Calculated properties

Within DFT (PBE), Nb2Ti2CN (Pm, monoclinic) is found to have a unit-cell volume (Z = 1) of 79.95 Å³ and a volume per atom of 13.32 Å³. Ca7Ge3N2 (Cmmm, orthorhombic) was studied in r2SCAN meta-GGA, where its conventional cell volume equals 532.8 Å³ and its number of formula units Z equals 2. Within r²SCAN+rVV10, the barium actinium telluride BaAc5Te8 (I-4, tetragonal) is found to have a volume of the conventional unit cell of 1006 Å³ and a number of formula units Z of 2. the nickel germanide Ni3Ge (I4/mmm, tetragonal) was studied in r2SCAN meta-GGA, where its volume of the conventional unit cell equals 88.31 Å³ and its number of atoms in the cell equals 8. Within DFT (PBEsol), MgHg5S2Te4 (P3m1, trigonal) is found to have a unit cell volume (12 atoms) of 374.3 Å³. Within r²SCAN+rVV10, InSbS3 (Pnma) is found to have a unit-cell volume (20 atoms) of 473.6 Å³ and a volume per atom of 23.68 Å³. Within PET-OMat-S (machine-learned potential), SnGe3C4 (Pm, monoclinic) is found to have a unit cell volume of 109.3 Å³ and a number of atoms in the cell of 8. Within HSE06 hybrid DFT, the magnesium manganese oxide Mg5Mn2O8 (Immm, orthorhombic) is found to have a unit cell volume of 300.0 Å³ and a number of formula units Z of 2. Within r2SCAN meta-GGA, intermetallic Hf3Mn (Immm, orthorhombic) is found to have a cell volume V of 151.9 Å³, a number of atoms in the cell of 8 and a volume per atom of 18.99 Å³. Within DFT (PBEsol), intermetallic CoPt2Cu (P4/mmm, tetragonal) is found to have a conventional cell volume of 52.45 Å³, a number of formula units Z of 1 and a volume per atom of 13.11 Å³. CdPbPo2 (P212121, orthorhombic) was studied in r²SCAN+rVV10, where its volume of the conventional unit cell (Z = 4) equals 562.7 Å³ and its volume per atom equals 35.17 Å³. Within DFT (PBEsol), V3NbAl2N2 (P3m1) is found to have a cell volume V of 96.29 Å³, a number of formula units Z of 1 and a volume per atom of 12.04 Å³. intermetallic CaYPd (Pnma, orthorhombic) was studied in DFT (PBE), where its unit cell volume equals 324.5 Å³ and its number of formula units Z equals 4. MgCuO2 (P-6m2) was studied in DFT-LDA, where its cell volume (4 atoms) equals 42.56 Å³. Within DFT-LDA, Zr2GeSiO8 (C2/m, monoclinic) is found to have a unit cell volume of 251.9 Å³ and a number of formula units Z of 2. the gadolinium platinum silicide GdPtSi (P63/mmc, hexagonal) was studied in DFT (PBE), where its volume of the unit cell (6 atoms) equals 123.5 Å³ and its volume per atom equals 20.59 Å³. Within DFT (PBEsol), intermetallic Ba3Sn5 (Cmcm, orthorhombic) is found to have a conventional cell volume of 1075 Å³ and a number of atoms in the cell of 32. Cs8Au3HBr4 (R-3m, rhombohedral) was studied in r²SCAN+rVV10, where its conventional cell volume (hexagonal axes, 48 atoms) equals 2163 Å³ and its volume per atom equals 45.07 Å³. Within r²SCAN+U, the zirconium titanium oxide ZrTi2O3 (P-62m, hexagonal) is found to have a unit cell volume of 136.8 Å³ and a number of atoms in the cell of 12. Within PET-OMAD-S (machine-learned potential), zinc-blende ZnS (F-43m) is found to have a conventional cell volume (Z = 4) of 153.8 Å³ and a volume per atom of 19.22 Å³. dimercury dichloride (HgCl) (Immm, orthorhombic) was studied in r²SCAN+rVV10, where its conventional cell volume equals 214.2 Å³ and its number of atoms in the cell equals 8. Within r2SCAN meta-GGA, In3Ga2AlP6 (Cm) is found to have a volume of the conventional unit cell of 551.1 Å³ and a number of formula units Z of 2. InB3P3Sb (R3m) was studied in r²SCAN+D4+SOC, where its conventional cell volume (hexagonal axes) equals 389.3 Å³ and its number of formula units Z equals 3. Sr3PbSeS3 (P4/mmm) was studied in r²SCAN+rVV10, where its cell volume V equals 221.8 Å³, its number of atoms in the cell equals 8 and its volume per atom equals 27.73 Å³.